Computed values

- W5Si3/F-terminated diamond (100) metal-semiconductor junction: r²SCAN with HSE06 band edges (remark: this method failed its lab check) electron barrier 1.93 eV, hole barrier 3.37 eV